Calculated properties

Q: What does r2SCAN and r2SCAN+rVV10 give for HgCd3S4 in P-43m, No. 215?
A: The static dielectric constant is 11.4.

Task: estimate the r2SCAN+rVV10 result for FrK4H5 in C2/m.
Answer: calculated band gap 3.06 eV

Task: estimate the PBEsol result for YZnP in P-6m2, No. 187.
Answer: lowest optical phonon at the zone centre (negative if imaginary) 68.57 cm⁻¹

Q: What does r2SCAN+rVV10 with HSE06 band edges give for substitutional Zr on the Sc site in Sc2CF2 in P-3m1, No. 164?
A: The unpaired electrons (charge +1) is 0.00 and the unpaired electrons (charge 0) is 1.

Task: estimate the r2SCAN with HSE06 band edges result for a Mg vacancy defect in MgBe2S3 in Cc, No. 9 (at the allowed chemical potentials that minimize its formation energy) (remark: further charges may be stable).
Answer: formation energy with Fermi level in mid gap 1.24 eV

Task: estimate the r2SCAN+rVV10 result for Y5Al2Bi2 in Cmce, No. 64.
Answer: resistivity times mean free path along worst axis 177 ×10⁻¹⁶ Ω m² and spin polarisation of current 57 %

Task: estimate the SOGGA result for Li2BeZnSb2 in P-4m2, No. 115 (remark: without LO-TO splitting).
Answer: highest zone-center phonon frequency 420 cm⁻¹

Task: estimate the r2SCAN result for Pr2Mo4O15 in P-1, No. 2.
Answer: elastic constant (C44) 16.9 GPa, elastic constant (C55) 13.7 GPa, elastic constant (C66) 22.6 GPa, elastic constant (C14) -2.4 GPa, elastic constant (C15) 11.4 GPa and elastic constant (C16) -7.8 GPa

Q: What does PBEsol+U give for BaNi2(PO4)2 in R-3, No. 148?
A: The highest polar longitudinal frequency is 1136 cm-1.

Task: estimate the HSE06 result for ZnMnCr2F8 in C2/m, No. 12.
Answer: calculated band gap 3.25 eV

Task: estimate the HSE06 with spin–orbit coupling result for conduction electrons in 6R-PbI2 in R-3m, No. 166.
Answer: Seebeck coefficient at 600 K (doping 1e+18 per cm³) -543 μV/K, Seebeck coefficient at 600 K (doping 1e+19 per cm³) -346 μV/K, Seebeck coefficient at 600 K (doping 1e+20 per cm³) -163 μV/K and Seebeck coefficient at 600 K (doping 1e+21 per cm³) -34 μV/K

Task: estimate the r2SCAN+U result for NH4VBP2O8(OH) in P21/c.
Answer: bulk over shear modulus 1.47, longitudinal sound speed 5.86 km/s, transverse sound speed 3.50 km/s, mean sound speed 3.87 km/s, Debye temperature 539 K and minimum lattice thermal conductivity 1.6 W/(m K)

Q: What does PBEsol give for WTi3O8 in Immm, No. 71?
A: The net magnetic moment is 0.08 μB per atom.

Task: estimate the WC result for MgMo2O4 in Fd-3m, No. 227 (at 6 GPa).
Answer: density of states within about 0.4 eV of the Fermi level 0.457 states/eV per atom

Q: What does rVV10 give for Hf2IClBr4 in Pm?
A: The lowest optical phonon at the zone centre (negative if imaginary) is 48.28 cm⁻¹.

Q: What does PBEsol+DMFT give for MgTaCo2 in P4/mmm, No. 123?
A: The largest lasting moment of a d shell in the paramagnet is 0.339 μB, the largest instantaneous moment of a d shell is 1.431 μB and the mass enhancement of the quasiparticles is 1.606.

Q: What does r2SCAN+rVV10 give for WSeS in P-6m2, No. 187 (600 K)?
A: The lattice thermal conductivity (a) is 52 W/(m K), the lattice thermal conductivity (b) is 52 W/(m K) and the lattice thermal conductivity (c) is 0.64 W/(m K).

Task: estimate the r2SCAN result for Cs2KZnF6 in Fm-3m, No. 225.
Answer: unscreened plasma energy of free electrons 0.89 eV, lowest plasmon 0.62 eV, width of clear window above plasmon 0.39 eV, sunlight absorbed by an opaque piece 90 %, daylight through a 10 nm film 91 % and mean interband ε2 from 800 to 2500 nm 0.60

Task: estimate the r2SCAN result for AgMg2InS4 in I-42m.
Answer: rms displacement at 298 K (Ag, c) 0.173 Å, rms displacement at 298 K (Ag, perpendicular to c) 0.160 Å, rms displacement at 298 K (Mg, c) 0.122 Å, rms displacement at 298 K (Mg, perpendicular to c) 0.118 Å, rms displacement at 298 K (In, c) 0.108 Å and rms displacement at 298 K (In, perpendicular to c) 0.114 Å

Task: estimate the r2SCAN+U result for Ba2CrHfO6 in I4/mmm, No. 139.
Answer: net magnetic moment 0.00 μB per atom

Q: What does r2SCAN give for Ca2MgMoN4 in Pmn21?
A: The mean longitudinal polar phonon is 70 meV.

Task: estimate the HSE06 result for MgInP in P3m1, No. 156.
Answer: calculated band gap 0.00 eV

Q: What does HSE06 give for a S-on-Cd antisite in Mg2CdS3 in Fdd2, No. 43?
A: The transition level above valence band (-1/-2) is 2.41 eV and the transition level below conduction band (-1/-2) is 1.17 eV.

Task: estimate the r2SCAN result for Sr3Mg2Ga9 in Immm.
Answer: nearest neighbours (Ga–Ga) 2.63 Å, nearest neighbours (Mg–Ga) 2.82 Å and nearest neighbours (Sr–Ga) 3.22 Å